DFT results

crystal & space group & functional & remark & result \\
\hline
BaCaNb2O6 & P4/mmm & SevenNet-l3i5 (machine-learned potential) & - & unit cell volume 138.2 Å³; number of atoms in the cell 10 \\
tetragonal FeTe & - & vdW-DF2 & - & unit cell volume (Z = 2) 107.4 Å³ \\
MgZn₂SSe₂ & I4̄m2, tetragonal & PET-OMAD-S (machine-learned potential) & - & unit cell volume (Z = 2) 269.0 Å³ \\
Ir₂GaGe & P2₁/m, monoclinic & PBEsol & - & unit cell volume 118.6 Å³; number of formula units Z 2 \\
Cs₂SrCdCl₆ & Fm3̄m, cubic & PET-MAD-S 1.6+D3(BJ) (machine-learned potential) & - & unit cell volume 1272 Å³; number of atoms in the cell 40 \\
TlAuCl4 & C2/m & r2SCAN+rVV10 & - & unit cell volume 330.6 Å³; number of atoms in the cell 12; volume per atom 27.55 Å³ \\
B₇N₆As & I4̄m2, tetragonal & SevenNet-l3i5 (machine-learned potential) & doubtful: it relaxed to a cell whose proportions differ from the given one's by over 8% & unit cell volume (Z = 2) 190.1 Å³ \\
Rb₂CrCl₄ & I4/mmm, tetragonal & r2SCAN+rVV10 & - & unit cell volume (14 atoms) 447.6 Å³; volume per atom 31.97 Å³ \\
pyrochlore Yb₂Ti₂O₇ & - & MACE-MPA-0 (machine-learned potential) & - & unit cell volume (88 atoms) 1063 Å³; volume per atom 12.08 Å³ \\
protoenstatite (MgSiO₃) & - & r²SCAN & - & unit cell volume 429.6 Å³; number of atoms in the cell 40 \\
Ti₅Pd₃ & P4/mmm, tetragonal & r²SCAN & - & unit cell volume 126.7 Å³; number of atoms in the cell 8; volume per atom 15.83 Å³ \\
PbB6O10 & C2/c & HSE06 & - & unit cell volume (Z = 4) 804.4 Å³ \\
LaIrP & I41md & PBEsol & - & unit cell volume 240.8 Å³; number of atoms in the cell 12 \\
CaYNiF₇ & P2₁, monoclinic & r2SCAN+U & - & unit cell volume 500.0 Å³; number of formula units Z 4 \\
Ta2NbWRu2 & Cmmm & PBEsol & - & unit cell volume 189.6 Å³; number of formula units Z 2; volume per atom 15.80 Å³ \\
Si₂GeSn & P3m1, trigonal & PET-MAD-S 1.6 (machine-learned potential) & - & unit cell volume (4 atoms) 97.20 Å³ \\
HfRhGe & P6̄2m, hexagonal & MACE-MPA-0 (machine-learned potential) & - & unit cell volume (Z = 3) 149.7 Å³; volume per atom 16.63 Å³ \\
Ce₃Hg & I4/mmm, tetragonal & MACE-MPA-0 (machine-learned potential) & - & unit cell volume (Z = 2) 214.5 Å³ \\
Li₅IrSn₂ & P4̄m2, tetragonal & r²SCAN & - & unit cell volume 131.0 Å³; number of atoms in the cell 8; volume per atom 16.37 Å³ \\
Pb₂SeS₃ & Pm, monoclinic & HSE06 & - & unit cell volume (6 atoms) 173.6 Å³ \\
Li₂SO₄·H₂O & P2₁, monoclinic & B3LYP & - & unit cell volume 212.6 Å³; number of formula units Z 2; volume per atom 10.63 Å³ \\
Pb₂La₂O₇ & Fd3̄m, cubic & r²SCAN & - & unit cell volume (88 atoms) 1337 Å³; volume per atom 15.19 Å³ \\
In₇PAs₅Sb & R3m, rhombohedral & LDA & - & unit cell volume (hexagonal axes) 1179 Å³; number of atoms in the cell 42 \\
InGa₂N₂As & Imm2, orthorhombic & MACE-MPA-0 (machine-learned potential) & doubtful: it relaxed to a cell whose proportions differ from the given one's by over 8% & unit cell volume (12 atoms) 196.5 Å³ \\
Y2TiAl3 & R-3m & PBEsol & - & unit cell volume (hexagonal axes) 367.4 Å³; number of atoms in the cell 18; volume per atom 20.41 Å³ \\
Rb₂MgClBr₃ & Immm, orthorhombic & PBEsol & - & unit cell volume (Z = 2) 444.2 Å³; volume per atom 31.73 Å³ \\
ScZr₂Fe & Cmcm, orthorhombic & LDA & - & unit cell volume (Z = 4) 298.2 Å³ \\
wurtzite CdS & P63mc & Stillinger-Weber (force field) & - & unit cell volume (Z = 2) 99.33 Å³; volume per atom 24.83 Å³ \\
ScNb2Si2 & P4/mbm & PBEsol & - & unit cell volume (10 atoms) 161.1 Å³; volume per atom 16.11 Å³ \\
NbAuSn₂ & P3₁, trigonal & r²SCAN & - & unit cell volume (36 atoms) 757.8 Å³ \\
FeMg3S8 & R-3 & PBEsol & - & unit cell volume (hexagonal axes, 36 atoms) 605.2 Å³ \\
MgBe₂P₂ & P3̄m1, trigonal & SOGGA & - & unit cell volume 69.84 Å³; number of formula units Z 1 \\